First-principles data

1. Al2CoMn in P4/mmm, tetragonal: DFT-PBE volume of the unit cell (Z = 1) 49.42 Å³
2. CdMg3S4 in Pmn21, orthorhombic: hybrid DFT (HSE06) volume of the unit cell 373.8 Å³, number of formula units Z 2
3. Li2SnSiS4 in Cm: r2SCAN+rVV10 volume of the unit cell 328.0 Å³, number of formula units Z 2
4. sodium azide (NaN3) in I4/mcm, tetragonal: DFT (r2SCAN) volume of the unit cell (Z = 4) 198.9 Å³, volume per atom 12.43 Å³
5. NdGdV2O6 in P4/mmm: DFT-PBE volume of the unit cell 114.2 Å³, number of atoms in the cell 10
6. MoW in Cmmm, orthorhombic: DFT (r2SCAN) volume of the unit cell 63.11 Å³, number of formula units Z 2
7. rhombohedral silver antimony telluride: AM05 volume of the unit cell (hexagonal axes, 12 atoms) 325.8 Å³
8. C1b RhMnSb: r2SCAN+rVV10 volume of the unit cell 224.5 Å³, number of atoms in the cell 12, volume per atom 18.71 Å³
9. Na2GeBr2Cl2 in Cmmm, orthorhombic: DFT (r2SCAN) volume of the unit cell (14 atoms) 374.9 Å³, volume per atom 26.78 Å³
10. PtSnS4 in P-3m1, trigonal: r2SCAN+rVV10 volume of the unit cell 125.7 Å³, number of formula units Z 1
11. Al4As2S3 in C2, monoclinic: DFT (r2SCAN) volume of the unit cell 811.4 Å³, number of atoms in the cell 36, volume per atom 22.54 Å³
12. C2H7N3O2 in P-1, triclinic: r2SCAN+D3(BJ) volume of the unit cell (Z = 2) 214.1 Å³
13. WGeSi in I4mm, tetragonal: PET-OMat-S (machine-learned potential) volume of the unit cell (6 atoms) 87.20 Å³
14. ordered In0.8Al0.2Sb in I-4, tetragonal: DFT (r2SCAN) volume of the unit cell 678.5 Å³, number of atoms in the cell 20, volume per atom 33.92 Å³
15. RuLaCa2O6 in P-1, triclinic: DFT (r2SCAN) (remark: not the ground state) volume of the unit cell 138.8 Å³, number of atoms in the cell 10
16. IrRu3 in P-6m2, hexagonal: MACE-MPA-0 (machine-learned potential) volume of the unit cell (4 atoms) 55.91 Å³